Computed values

Q: What does DFT (r2SCAN) give for intermetallic Ni₂Pd₆Au (C2/m)?
A: The calculated band-gap energy is 0.0 eV.

Q: What does hybrid DFT (HSE06) give for CsTeSe3 (P21/c)?
A: The calculated band-gap energy is 1.3 eV.

Q: What does DFT (r2SCAN) give for ZrW2C3 (Immm)?
A: The calculated band-gap energy is 0.0 eV.

As measured, AlN (wurtzite, P63mc) at ambient pressure has a band gap of 6.2 eV (300 K, direct).
Q: What does WC give for AlN (aluminum nitride) (R3m) (at 7.5 GPa)?
A: The calculated band-gap energy is 3.8 eV.

Q: What does HSE06+D3(BJ) give for a sheet of Ga₄TeSeS₂ (-0.75% uniaxial strain along a shortest lattice vector)?
A: The calculated band-gap energy is 2.4 eV.

Q: What does HSEsol give for intermetallic TiWPtAl₃ (Amm2)?
A: The calculated band-gap energy is 0.0 eV.

Task: estimate the hybrid DFT (HSE06) result for K3In3RuO8 (R-3m).
Answer: calculated band-gap energy 1.9 eV

Q: What does HSEsol give for SrRuTeO₆ (P312) (-2.4% uniaxial strain along [0001], other dimensions held)?
A: The calculated band-gap energy is 1.8 eV.